With r2SCAN+U, we obtain for Sr2MnSn2O8 (C2/m) a Neel temperature of 4.2 K, a magnetic ordering temperature in the mean-field approximation of 20 K, a paramagnetic Curie–Weiss temperature of -19 K, an energy width of the spin-wave spectrum of 3.4 meV and a speed of the fastest magnons of 2.6 km s⁻¹.

With HISS, we obtain for ScInY2N4 (C2/m) an electron band mass of 0.38 m_e.

Calculations on TlCl (Cmcm) with r2SCAN+rVV10 yield a n(Tl 6s) per atom summed over filled states of 1.8, a barycentre of the filled part of the Tl 6s band referenced to the valence band edge E_v of -3.50 eV, a n(Tl 6p) per atom summed over filled states of 0.8, a n(Cl 3p) per atom summed over filled states of 5.4 and a barycentre of the filled part of the Cl 3p band referenced to the valence band edge E_v of -2.08 eV.

Calculations on kappa-Zr9Mo4O3 (at a temperature of 300 K) with DFT (r2SCAN) yield a median mean free path Λ of thermal energy carriers of 68 nm, a median group speed of heat-conducting phonon modes of 2.9 km s⁻¹ and a median lifetime of heat-carrying phonons of 21 ps.

With DFT (r2SCAN), we obtain for La2V2Ge3 (Ima2) a largest site-resolved magnetic moment of 1.63 μ_B, a J_s of 0.21 T, an absolute spin polarisation at the Fermi level of 68 % and an energy of the lowest non-ferromagnetic order relative to the ferromagnetic state of -77 meV per magnetic atom.

Calculations on VPd12Ga3 (P4/mmm) with DFT (r2SCAN) yield a formation enthalpy of -0.42 eV/atom.

Calculations on holes in Ge3As2P (C2/m) with HSE06 with spin–orbit coupling yield a peak relaxation-time-normalized power factor at 300 K of 7.5 ×10¹⁰ W/(m K² s), a peak relaxation-time-normalized power factor at 600 K of 16 ×10¹⁰ W/(m K² s) and a peak relaxation-time-normalized power factor at 900 K of 23 ×10¹⁰ W/(m K² s).

Calculations on a neutral P vacancy in MoO(PO4) (P4/n) (P-rich conditions) with r2SCAN+U+rVV10 yield an E_f of 7.61 eV.